Computed values

cesium hexachlorotungstate(V) in C2/c, no. 15, (111) face, outermost layer Cl, subsurface Cl, Cl, Cl and Cs, from the bulk band edges by HSE06 hybrid DFT → VBM depth below vacuum 6.50 eV
trimagnesium diantimonide in C2/m, no. 12 by r²SCAN+rVV10 → elastic constant C46 8.1 GPa
AlInAs2(100) [zincblende (110)]/Ba4Ta2O9(10-10) heterointerface by r²SCAN+rVV10 with HSE06 band edges → VBM of AlInAs2 relative to Ba4Ta2O9 1.83 eV, CBM of AlInAs2 relative to Ba4Ta2O9 -2.37 eV
Ba2BiInSe5 in Cmc21 by r²SCAN and r²SCAN+rVV10 → ε_s 22.5